PBEsol+DMFT gives Ni₂TaZrGe₄ in No. 99 a Sommerfeld coefficient γ of 19.352 mJ/(mol K²).
PBEsol+DMFT gives Ni₃MgS₄ in No. 215 (shear strain of +4.5% between the [001] and [110] directions) a Sommerfeld coefficient γ of 22.280 mJ/(mol K²).
PBEsol+DMFT gives rutile vanadium(IV) oxide (VO2) a Sommerfeld coefficient γ of 20.604 mJ/(mol K²).
PBEsol+DMFT predicts that AuCoTi₂ in No. 123 has a Sommerfeld coefficient γ of 17.132 mJ/(mol K²).